First-principles data

Formula	Symmetry	System	Functional	Constant-volume heat capacity at 298 K (r2SCAN, harmonic approximation) [J/(mol K)]	experiment
monoclinic potassium scandium telluride K3ScTe3	C2/m	-	r2SCAN+rVV10, harmonic, at constant volume	169.4	-
calcite-type GaBO3	R-3c	-	r2SCAN, harmonic, at constant volume	75.0	-
orthorhombic Ac-Hg-In compound Ac2HgIn	Pmma	-	r2SCAN, harmonic, at constant volume	98.8	-
BaCu4Se3	Cmcm	-	r2SCAN, harmonic, at constant volume	193.6	-
CoNi4Be8	I4/mmm	-	r2SCAN, harmonic, at constant volume	240	-
hexagonal Hf3B2Te	P6_3/mmc	-	r2SCAN, harmonic, at constant volume	126.6	-
BiPd3O6	Cmmm	-	r2SCAN, harmonic, at constant volume	198	-
monoclinic cobalt manganese nitride Co3Mn10N13	C2/m	-	r2SCAN, harmonic, at constant volume	525	-
tetragonal praseodymium manganese boride PrMnB4	I4/mmm	-	r2SCAN, harmonic, at constant volume	99.6	-
orthorhombic lithium magnesium manganese nitride Li4MgMnN4	Pmmn	-	r2SCAN, harmonic, at constant volume	174	-
cubic gallium telluride Ga3Te4	P-43m	-	r2SCAN+rVV10, harmonic, at constant volume	169.4	-
rhombohedral Si5O(AsO4)6	R-3	-	r2SCAN, harmonic, at constant volume	576	-
orthorhombic Ta-Zn compound TaZn5	Cmmm	element: Zn	r2SCAN, harmonic, at constant volume	143.4	-
rhombohedral AgIn5Hf2(BO3)8	R-3	-	r2SCAN, harmonic, at constant volume	636	-
hexagonal lutetium tantalum nitride Lu2Ta3N4	P6_3/mmc	-	r2SCAN, harmonic, at constant volume	180.0	-
NiAs-type scandium monotelluride (ScTe)	P6_3/mmc	-	r2SCAN+rVV10, harmonic, at constant volume	47.6	-
monoclinic Sc2GeTe4	C2/m	-	r2SCAN, harmonic, at constant volume	169.4	-
normal spinel magnesium aluminium oxide (MgAl2O4)	-	-	r2SCAN, harmonic, at constant volume	114.8	heat capacity 113 J/(mol K) (spinel)
HfZrN2	R-3m	-	r2SCAN, harmonic, at constant volume	79.2	-
orthorhombic chromium aluminum germanide Cr3Al2Ge4	Fdd2	-	r2SCAN, harmonic, at constant volume	206.1	-
rhombohedral barium metaniobate (BaNb2O6)	R3m	-	r2SCAN, harmonic, at constant volume	176.4	-
triclinic CsMg4B3N6	P-1	element: Cs	r2SCAN, harmonic, at constant volume	234	-
CsCl-type TiRe	-	-	r2SCAN, harmonic, at constant volume	45.8	-
Zr4Au3	I4/mmm	-	r2SCAN, harmonic, at constant volume	168.7	-
tetragonal calcium beryllium nitride CaBe2N2	P4/mbm	-	r2SCAN, harmonic, at constant volume	76.0	-
tetragonal AcAgOS	P4/nmm	element: Ag	r2SCAN, harmonic, at constant volume	91.2	-
orthorhombic potassium terbium copper telluride KTb2CuTe4	Cmcm	-	r2SCAN, harmonic, at constant volume	195.2	-
ilmenite-type ZnTiO3	R-3	-	r2SCAN, harmonic, at constant volume	95.0	-
trigonal In2SbSe2	P-3m1	-	r2SCAN+rVV10, harmonic, at constant volume	120.0	-
trigonal indium tin telluride InSn2Te3	P-3m1	-	r2SCAN+rVV10, harmonic, at constant volume	147.6	-
TaMo2GaB4	Pmmm	-	r2SCAN, harmonic, at constant volume	144.0	-
orthorhombic beryllium tin telluride Be8SnTe10	P222_1	-	r2SCAN+rVV10, harmonic, at constant volume	405	-